Calculated properties

r²SCAN+rVV10 gives a-Al20.9Hf16.4O59.5N3.1 (remark: a learned potential made the glass) a material density of 6.485 g/cc, a Young's modulus of elasticity of 156.450 GPa, a cation coordination number (mean) of 5.348, an average bond length d_avg of 1.968 Å and a ΔE_form of -3.336 eV per atom. r²SCAN+rVV10 predicts that a-Sb-Te-Se-Ge (25 at.% Te, 14 at.% Se and 7 at.% Ge, balance Sb) (remark: a learned potential made the glass) has a material density of 5.83 g/cc. r2SCAN predicts that TaCo2Ni [P4/mmm, tetragonal] has a D_calc of 12.54 g/cc, an average nearest-neighbour interatomic distance of 2.545 Å, an a-axis length of 3.659 Å, a lattice parameter c of 3.537 Å and an average distance from the Co site to its 12 nearest neighbors of 2.559 Å. When Au2Mn (I4/mmm) is measured, the density is 15.33 g/cm³ (body-centred tetragonal, powder, Debye-Scherrer X-ray diffraction) and a = 3.363 Å (body-centred tetragonal, powder, Debye-Scherrer X-ray diffraction). r2SCAN predicts that Au2Mn [I4/mmm] has a D_calc of 14.85 g/cc, an average nearest-neighbour interatomic distance of 2.775 Å, an a-axis length of 3.383 Å, a lattice parameter c of 8.772 Å and an average distance from the Au site to its 14 nearest neighbors of 2.991 Å. r2SCAN predicts that WNi9Pt2 [C2/m, monoclinic] has a D_calc of 12.99 g/cc, a decomposition energy (negative if stable) of 25 meV per atom, a cohesion energy of 5.17 eV per atom and a total DOS at the Fermi energy of 0.92 per eV per atom. r²SCAN+rVV10 predicts that a-Hf21.2Al15.4O58.9N4.4 (remark: a learned potential made the glass) has a material density of 7.423 g/cc, a Young's modulus of elasticity of 155.470 GPa, a cation coordination number (mean) of 5.599, an average bond length d_avg of 2.010 Å and a ΔE_form of -3.377 eV per atom. PBEsol gives Sc6C2O2N [C2/m, monoclinic] a D_calc of 4.05 g/cc, a decomposition energy (negative if stable) of 8 meV per atom and a total DOS at the Fermi energy of 0.22 per eV per atom. r2SCAN predicts that BaMgAsBr [P4/nmm, tetragonal] has a D_calc of 4.452 g/cc, an average nearest-neighbour interatomic distance of 2.965 Å, an a-axis length of 4.769 Å, a lattice parameter c of 10.38 Å and an average distance from the Br site to its 4 nearest neighbors of 3.190 Å. a learned potential predicts that a-Si-Y-Sc-O (cation ratio Si:Y:Sc = 49:29:22) has a mass density ρm of 3.524 g/cc, an atomic density of 75.301 atoms/nm³ and a mean coordination number (CN) of cations of 5.171. r2SCAN predicts that Co-Zr amorphous alloy (16 at.% Zr, balance Co) (remark: a learned potential made the glass) has a material density of 8.427 g/cc and a ΔE_form of -0.019 eV per atom. Experimentally, KNbO3 (orthorhombic, Amm2) has a density of 4.621 g/cm³ (single crystal). r2SCAN predicts that potassium niobate [P4mm, tetragonal] has a D_calc of 4.60 g/cc and a cohesion energy of 5.94 eV per atom. r2SCAN predicts that Ti2PbO [P63/mmc, hexagonal] has a D_calc of 8.65 g/cc, a decomposition energy (negative if stable) of 209 meV per atom, a cohesion energy of 5.04 eV per atom and a total DOS at the Fermi energy of 0.52 per eV per atom. r2SCAN predicts that Ni5InAs [P4/mmm, tetragonal] has a D_calc of 8.941 g/cc, an average nearest-neighbour interatomic distance of 2.406 Å, an a-axis length of 3.724 Å, a lattice parameter c of 6.472 Å and an average distance from the In site to its 12 nearest neighbors of 2.631 Å. r2SCAN predicts that ScMo2 [P4/nmm, tetragonal] has a D_calc of 7.23 g/cc, a cohesion energy of 5.08 eV per atom and a total DOS at the Fermi energy of 0.548 per eV per atom. r²SCAN+rVV10 predicts that Nb3V3S8 [Pmm2, orthorhombic] has a D_calc of 4.88 g/cc, a decomposition energy (negative if stable) of 61 meV per atom and a cohesion energy of 5.61 eV per atom. r2SCAN predicts that Ta3O2 [P4/mmm] has a D_calc of 13.21 g/cc, a cohesion energy of 7.39 eV per atom and a total DOS at the Fermi energy of 0.523 per eV per atom. a learned potential predicts that a-S-Si-Ge-Se-Sb (20 at.% Si, 14 at.% Ge, 10.1 at.% Se and 10 at.% Sb, balance S) has a mass density ρm of 2.778 g/cc, an atomic density of 33.032 atoms/nm³ and a mean number of nearest neighbours per atom of 2.793. r2SCAN gives Cu2Ta4O11 [C2/c, monoclinic] a D_calc of 8.18 g/cc, a decomposition energy (negative if stable) of 34 meV per atom and a cohesion energy of 6.77 eV per atom. r2SCAN gives ZrSi2O6 [C2/c, monoclinic] a D_calc of 3.50 g/cc, a decomposition energy (negative if stable) of 58 meV per atom and a cohesion energy of 6.79 eV per atom. r2SCAN predicts that ZnCoS2 [P-4m2, tetragonal] has a D_calc of 4.15 g/cc, a decomposition energy (negative if stable) of 13 meV per atom and a cohesion energy of 3.74 eV per atom. r²SCAN+rVV10 predicts that amorphous Ta76Si24 oxide (remark: a learned potential made the glass) has a material density of 6.19 g/cc. r2SCAN gives Ag3GeF8 [C222] (remark: elastically unstable) a D_calc of 4.52 g/cc. r²SCAN+rVV10 gives a-Si39.5Al2.5O8.7N49.3 (remark: a learned potential made the glass) a material density of 2.942 g/cc, a Young's modulus of elasticity of 228.398 GPa, a cation coordination number (mean) of 4.000, an average bond length d_avg of 1.736 Å and a ΔE_form of -1.323 eV per atom. r2SCAN gives Ir3Ni3Ge2Si2 [Cm, monoclinic] a D_calc of 11.36 g/cc, an average nearest-neighbour interatomic distance of 2.376 Å, an a-axis length of 12.26 Å, a b-axis length of 3.870 Å, a lattice parameter c of 7.056 Å and a lattice angle β of the conventional cell of 123.6 °. r²SCAN+rVV10 gives a-Si-B-Zr-O (cation ratio Si:B:Zr = 55:36:9) (remark: a learned potential made the glass) a material density of 2.30 g/cc. r²SCAN+rVV10 predicts that a-S-Ge (29 at.% Ge, balance S) (remark: a learned potential made the glass) has a material density of 2.51 g/cc. r2SCAN predicts that TiNb4C4 [Cm, monoclinic] has a D_calc of 7.08 g/cc, a cohesion energy of 7.50 eV per atom and a total DOS at the Fermi energy of 0.317 per eV per atom. r2SCAN predicts that NbCo4Ga3 [Im-3m] has a D_calc of 8.89 g/cc, a decomposition energy (negative if stable) of 80 meV per atom, a cohesion energy of 4.42 eV per atom and a total DOS at the Fermi energy of 0.35 per eV per atom. r2SCAN gives amorphous Zr66Pd21N13 (remark: a learned potential made the glass) a material density of 7.357 g/cc, a mean number of nearest neighbours of 11.533, an average bond length d_avg of 2.996 Å and a ΔE_form of -0.665 eV per atom. r2SCAN gives CuInCr4S8 [F-43m] a D_calc of 4.17 g/cc, a decomposition energy (negative if stable) of -42 meV per atom and a cohesion energy of 4.10 eV per atom. r²SCAN+rVV10 gives a-Al-Si-O (cation ratio Al:Si = 65:35) (remark: a learned potential made the glass) a material density of 2.869 g/cc, a Young's modulus of elasticity of 116.430 GPa, a cation coordination number (mean) of 4.338, an average bond length d_avg of 1.753 Å and a ΔE_form of -3.091 eV per atom. r²SCAN+rVV10 predicts that a-Se-As-In (32 at.% As and 5 at.% In, balance Se) (remark: a learned potential made the glass) has a material density of 4.52 g/cc.